1. orthorhombic Cu1 Ir2 Y2 (Immm, orthorhombic): HSEsol unit cell volume (10 atoms) 189.9 Å³, volume per atom 18.99 Å³